DFT results

r2SCAN, at 300 K with vibrations predicts that BaCaO₂ [R3̄m, No. 166] has a mean atomic volume at T = 300 K (r²SCAN, lattice vibrations included) of 17.58 Å³/atom.
r²SCAN predicts that La₂Ni₃AgSn₄ [P4̄m2, No. 115] has a bulk elastic modulus of 96 GPa.
r2SCAN+D3(BJ) predicts that HfZrTi₂Te₈ [P2/m, No. 10] (-2.25% uniaxial deformation along [100], cell otherwise fixed) has a near-Fermi-level density of states (DOS, window half-width ≈ 0.4 eV) of 0.373 states/eV per atom, an energy difference ΔE with respect to the unstrained lattice of 4.315 meV/atom and a uniaxial stress (+ tensile, − compressive) of -2.107 GPa.
r2SCAN+rVV10 gives the Ru(0001)/Mo₂N(100) interface (remark: this method failed its lab check) a work of separation of 4.34 J/m^2, a Wad (capped at 2γ_metal) of 4.34 J/m^2 and a θc of 70 deg.
r2SCAN+rVV10 predicts that CsRaNbS₄ [P2₁/m, No. 11] has a hull distance of 0.0 meV/atom, a cohesive energy of 4.75 eV atom⁻¹, a density of 4.25 g/cm³ and an energy of formation including the spin-orbit interaction of -1.676 eV atom⁻¹.
B3LYP predicts that Cu₂ZnSiSSe₃ [Cm, No. 8] (Cm chemical order, 67% hetero-pairs) has a calculated VBM–CBM gap of 2.12 eV.
HSE06 gives TlNpVO₆ [C2, No. 5] a calculated minimum direct band gap of 3.21 eV.
r2SCAN+rVV10 gives CaNiBi2 [P4/nmm] a hyperbolic bandwidth of 0.00 eV and a mean imaginary dielectric constant ε₂ due to interband transitions at wavelengths of 800 to 2500 nm of 29.
r²SCAN predicts that dirubidium tungstate (Rb₂WO₄) [C2/m, No. 12] has a mean force-constant self-term for Rb of 38 N/m, a mean force-constant self-term for W of 1076 N/m and a mean force-constant self-term for O of 259 N/m.
r²SCAN gives Ca4YPt5 [P4/mmm] a bulk elastic modulus of 82 GPa.
r2SCAN+rVV10 predicts that P42/n Nb3Si(100) on P-1 HfZrO4(001) [baddeleyite (001)] has a closest atomic contact across the interface of 2.08 Å and an interface dipole of -0.323 eV.
r²SCAN gives CuMgO₂ [I4₁/amd, No. 141] a shortest Cu–O distance of 1.97 Å and a shortest Mg–O distance of 2.08 Å.
r²SCAN predicts that SrGeTeO6 [P312] has a depth of the electron polaron state below the conduction band minimum of 1.97 eV, a self-trapping energy of the electron polaron of 0.45 eV and an energy gain from electron self-localization on a metal or metalloid atom of 0.45 eV.
HSE06 gives gold contact on InP, Au(001)/InP(001), with carbon on the phosphorus site at the interface (1.43·10¹⁴ at./cm²) (remark: a lone dopant may differ; an idealized interface; the same calculation in r2SCAN failed its lab check on Si and Ge) an n-type SBH modulation by the interfacial dopant, relative to the undoped contact of 0.25 eV.
r²SCAN gives Sc₆CP₂S₃ [C2/m, No. 12] a density of states at the Fermi energy of 0.30 per eV per atom.
r2SCAN+rVV10 gives MgGa2S4 [R-3m] a hull distance of 10 meV/atom, a cohesive energy of 3.96 eV atom⁻¹ and a density of 3.36 g/cm³.